Formula & Space group & Theory & Result \\
\hline
C3 Hf2 W1 & P6_3/mmc & r2SCAN & unit cell volume 139.1 Å³; number of atoms in the cell 12; volume per atom 11.59 Å³ \\
Al4 As1 O16 P3 & I-4 & PBE & unit cell volume (48 atoms) 779.1 Å³; volume per atom 16.23 Å³ \\
SnSiO4 & Pmn21 & PBE & unit cell volume 122.7 Å³; number of atoms in the cell 12 \\
Pd1 Pt6 V1 & P4/mmm & MACE-MPA-0 (machine-learned potential) & unit cell volume 122.2 Å³; number of formula units Z 1 \\
LiScSi2O6 & C2/c & HSE06 & unit cell volume 443.4 Å³; number of formula units Z 4 \\
C2 F2 O6 Rb5 Tl1 & Pm & SevenNet-0 (machine-learned potential) & unit cell volume 321.3 Å³; number of formula units Z 1 \\
pyrochlore ytterbium dititanate & - & revPBE & unit cell volume 1057 Å³; number of formula units Z 8 \\
Ba1 Ga2 Ir3 & P6/mmm & r2SCAN & unit cell volume (Z = 1) 110.2 Å³ \\
Al1 Mg1 O4 Sc1 & R3m & r2SCAN & unit cell volume (hexagonal axes) 225.8 Å³; number of formula units Z 3 \\
ordered Ba0.25Sr0.75S & P4/mmm & SevenNet-l3i5 (machine-learned potential) & unit cell volume (8 atoms) 235.7 Å³ \\
Cl6 Mg1 Rb1 U1 & P-31c & r²SCAN+U & unit cell volume (18 atoms) 592.9 Å³ \\
Mg2 P1 Rb1 S1 & I4mm & r2SCAN & unit cell volume 262.3 Å³; number of atoms in the cell 10 \\
Mg48Si34O85(OH)62 & Pm & BLYP & unit cell volume (Z = 1) 3108 Å³ \\
Ag2 F6 Rb1 Rh1 & R-3 & LDA & unit cell volume (hexagonal axes) 452.9 Å³; number of formula units Z 3 \\
ZrSiTe & P4/nmm & r2SCAN & unit cell volume 139.7 Å³; number of atoms in the cell 6 \\
In2Ge & P63/mmc & r2SCAN & unit cell volume (Z = 2) 151.9 Å³ \\
Ge1 Ir1 Se4 & P-1 & HSE06+D3(BJ) & unit cell volume (6 atoms) 121.6 Å³; volume per atom 20.26 Å³ \\
Ga1 In1 P1 Sb1 & Pmm2 & SevenNet-l3i5 (machine-learned potential) & unit cell volume (4 atoms) 111.9 Å³ \\
As1 Ba1 Cd1 H1 & P4/nmm & HSE06 & unit cell volume 186.6 Å³; number of formula units Z 2; volume per atom 23.32 Å³ \\
Mn5Si3-type Zr5Si3 & P63/mcm & r2SCAN & unit cell volume (16 atoms) 308.5 Å³ \\
Pd1 Se3 Sn1 Te1 & P2_1 & PET-MAD-S 1.6 (machine-learned potential) & unit cell volume (Z = 2) 328.7 Å³ \\
Co2 Mn1 Ni1 & I-4m2 & PET-OMat-S (machine-learned potential) & unit cell volume 83.55 Å³; number of atoms in the cell 8 \\
Fe3 Mn1 N4 & Pmm2 & PBEsol & unit cell volume 72.95 Å³; number of formula units Z 1; volume per atom 9.119 Å³ \\
Eu2 Ga11 Sm1 & C2/m & PBE+U & unit cell volume (28 atoms) 580.7 Å³; volume per atom 20.74 Å³ \\